{"formula": "Cs₂NaP₇", "sg": "P1", "xc": "HSEsol", "volume of the unit cell (10 atoms) [Å³]": 322.1}